According to PBEsol+DMFT, TaMoS₃Te (P3m1) ((0001) biaxial strain, ε = +1%) has an electronic specific heat coefficient of 14.064 mJ/(mol K²).